At the MACE-MPA-0 (machine-learned potential) level, orthorhombic Zr₂CaSrO₆ (Pmm2) shows a volume of the conventional unit cell of 149.0 Å³ and a number of formula units Z of 1.

At the r2SCAN+rVV10 level, orthorhombic CdCs₂Te₂ (Ibam) shows a volume of the conventional unit cell of 897.4 Å³ and a number of formula units Z of 4.